Calculated properties

InBa3Sb2O9 (space group P-3m1) | r²SCAN | daylight through a 10 nm film: 92 % | width of hyperbolic range: 0.72 eV | mean interband ε2 from 800 to 2500 nm: 0.96
Al4Cu5W (space group P4/mmm) | OFR2 (remark: doubtful: it includes the strain energy of another functional's geometry) | formation energy: -0.07 eV/atom
PtPd2B (space group Pmmn) | r²SCAN | interband ε2 (3 eV): 11 | interband ε2 (5 eV): 6.6
Mg4NaBa3 (space group P4/mmm) | r²SCAN | density of states within about 0.2 eV of the Fermi level: 0.850 states/eV per atom